Calculated properties

## Rb₃BeF₅ [No. 140]
HSE results
computed lowest direct bandgap: 8.20 eV
computed band gap in the presence of spin-orbit coupling: 8.19 eV

## Y₂RhPd [No. 26]
r²SCAN results
Bader partial charge averaged over Y sites: 1.63 e
Bader partial charge averaged over Rh sites: -1.72 e
Bader partial charge averaged over Pd sites: -1.54 e

## CoMnF₆ [No. 15]
r2SCAN+U results
largest altermagnetic splitting between spin-up and spin-down bands: 0.23 eV
average altermagnetic (AM) splitting of opposite-spin bands: 0.055 eV
E(lowest non-altermagnetic order) − E(lowest altermagnetic order): 1.0 meV per magnetic atom

## K₃LiV₂F₉ [No. 12]
HSE results
largest absolute integrated magnetization in any V atomic sphere: 1.87 μ_B

## MgTiPtGa [No. 216]
r²SCAN results
plasma frequency ω_p: 4.37 eV
square root of the mean-square Fermi velocity: 4.86 ×10⁵ m/s
λ × ρ_0: 13.3 ×10⁻¹⁶ Ω m²

## L12 FePd₃
r2SCAN0 results
V/N: 14 A^3/atom

## zincblende CdSe
GGA-PBEsol results
incompressibility: 52 GPa
experimental value: CdSe (P63mc): bulk modulus = 55 GPa

## YSc₂Pt₃ [No. 123]
r²SCAN results
real part of the dielectric function at 633 nm: -6.0
optical dielectric constant (imaginary part, 633 nm): 9.7

## Fe₃Ir₂ [No. 139]
r²SCAN results
V/N: 13 A^3/atom

## Rb4MoS4 [P-43m]
DFT-LDA results
largest atomic spin magnetic moment: 1.202 μ_B

## Ba₂Rh₂Si₅Ge [No. 38]
LAK results
remark: doubtful: it includes the strain energy of another functional's geometry
enthalpy of formation: -0.4 eV/atom

## C₄H₈N₁₀O₂ [No. 2]
r2SCAN+rVV10 results
enthalpy of formation: -0.1 eV/atom